First-principles data

a-Si–C (46 at.% Si and 54 at.% C, density 2.598 g/cm³) by r2SCAN+rVV10 (remark: a learned potential made the glass; the glass is under strong stress) → phonon entropy at 300 K 1.29 k_B per atom, ZPE 100 meV per atom
a-Ge0.18Sb0.19Te0.63 by r2SCAN+rVV10 (remark: a learned potential made the glass) → phonon entropy at 300 K 5.88 k_B per atom, ZPE 18.3 meV per atom